{"formula": "YAuAl", "sg": "No. 216", "xc": "r²SCAN", "unit cell volume (Z = 4) [Å³]": 284.8}
{"formula": "BaMgZnGa2", "sg": "No. 119", "xc": "GGA-PBEsol", "conventional cell volume (Z = 2) [Å³]": 230.1}
{"formula": "ZnPtSn", "sg": "F-43m", "xc": "GGA-PBEsol", "conventional cell volume (12 atoms) [Å³]": 231.7}
{"formula": "Cu4Sn", "sg": "No. 125", "xc": "HSE", "unit cell volume (Z = 2) [Å³]": 151.4}